Calculated properties

Compound  Space group  System  Method  Remark  Result
Li2SrI4  C2/m  on the lattice of Li2CaI4  LC-ωPBE  -  calculated smallest direct gap 9.956 eV
4H-SiC  P63mc  O on C's site next to interstitial F  DFT-r2SCAN  -  binding energy (positive if they attract) (O_C(+2) + F_i(-1) → O_C–F_i(+1)) 2.99 eV; binding energy (positive if they attract) (O_C(+1) + F_i(-1) → O_C–F_i(0)) 2.29 eV
BaMn2C2  I4/mmm  -  r2SCAN with spin–orbit coupling  -  orbital moments (spins along c, Mn) -0.011 μB
Cl2F5Tl3Zn2  I4/mmm  -  r2SCAN+rVV10 shifted to the HSE06 gap  -  refractive index at long wavelengths 1.97; electronic permittivity 3.90; refractive index at 589 nm 2.03; birefringence at long wavelengths 0.036; birefringence at 589 nm 0.043; Abbe number 25
AgPdF5  Immm  (001) surface, ending in F over AgPdF3  DFT-r2SCAN  -  outer atoms move out from slab middle (F) -0.06 Å
GaLi2  Cmcm  uniaxially strained by -2% along [010]  PET-MAD-S 1.6 (machine-learned potential)  -  lowest optical phonon at the zone centre (negative if imaginary) 69.14 cm⁻¹
orthorhombic CaN2Si  -  silicon self-interstitial, growth conditions most conducive to defect formation  r2SCAN with HSE06 band edges  -  formation energy with Fermi level at valence band top (charge +4) -2.99 eV; formation energy with Fermi level at valence band top (charge +1) 3.64 eV; formation energy with Fermi level at valence band top (charge 0) 5.54 eV; formation energy with Fermi level at valence band top (charge -1) 8.16 eV
Bi3S6Sm  P2_1/m  -  r2SCAN+rVV10  -  bulk modulus 48 GPa
amorphous Sb49Te32S19  -  -  r2SCAN+rVV10  a learned potential made the glass; its conductivities tend to be high  Cahill-Pohl minimum thermal conductivity at 300 K 0.27 W/(m K); Cahill-Pohl minimum thermal conductivity at high temperature 0.27 W/(m K); longitudinal speed of sound 2.37 km/s; transverse speed of sound 1.27 km/s
BaO10Si3Y2  P2_1/m  holes  r2SCAN with spin–orbit coupling  The holes are so heavy that they may hop rather than move in bands, which the calculation assumes  Seebeck coefficient at 900 K (doping 1e+18 per cm³) 826 μV/K; Seebeck coefficient at 900 K (doping 1e+19 per cm³) 628 μV/K; Seebeck coefficient at 900 K (doping 1e+20 per cm³) 430 μV/K; Seebeck coefficient at 900 K (doping 1e+21 per cm³) 232 μV/K
Cr2Ir  Fd-3m  (100) surface, spin-unpolarized  DFT-r2SCAN  -  work function 4.00 eV
CaAu2Bi2  P21/m  -  r2SCAN+rVV10  -  energy of formation -0.39 eV/atom
Al5Co4Nb  P4/mmm  -  DFT-PBEsol  -  bulk modulus 183 GPa
H9Ir2K3  P6_3/mmc  -  DFT-r2SCAN  -  bulk modulus 21 GPa
BiS6Sb3  P2_1/m  arsenic dopant on an antimony site (site 1 of 3), 5.56% As substitution  DFT-r2SCAN  -  calculated widest gap near the Fermi level 1.081 eV; calculated gap between filled and empty levels 1.081 eV
FeMoV2  P4/mmm  -  DFT-r2SCAN  -  electrons per atom (filled shells, V 3d) 3.9; band centre from the Fermi level (filled shells, V 3d) -2.00 eV; electrons per atom (filled shells, Mo 4d) 5.4; band centre from the Fermi level (filled shells, Mo 4d) -2.43 eV; electrons per atom (filled shells, Fe 3d) 6.7; band centre from the Fermi level (filled shells, Fe 3d) -2.82 eV
CoF6HgNi  P-31c  -  r2SCAN+U  -  quadrupole coupling size (Co) 103 MHz; highest NQR line (Co) 22.0 MHz; field gradient Vzz (F) -8.28 ×10²¹ V/m²; field gradient's asymmetry (F) 0.55
AlP2Pt10Ti  I4/mmm  -  PET-MAD-S 1.6 (machine-learned potential)  -  energy of formation -0.69 eV/atom
FeO8PaSi2  I-4m2  -  r2SCAN+U  -  distance to the next valence band of its spin 0.00 eV
Fe4Co2SnSi  P-4m2  -  DFT-r2SCAN  -  resistivity times mean free path along worst axis 11.3 ×10⁻¹⁶ Ω m²; spin polarisation of current 82 %
Ag2Se8U3  P-1  -  r2SCAN+rVV10  -  volume 28.1 Å³/atom
C6H3KN2O4  Cc  -  r2SCAN+rVV10  -  mean Bader charge (K) 0.90 e; mean Bader charge (C) 0.97 e; mean Bader charge (O) -1.26 e; mean Bader charge (N) -1.27 e; mean Bader charge (H) 0.30 e
AlPbS4Sc  P2_1  -  DFT-HSE06  -  calculated band gap 2.86 eV
Ruddlesden–Popper O7Ru2Sr3  I4/mmm  strained +3.6% in shear between [110] and [001]  DFT-PBEsol  -  net moment 0.29 μB/atom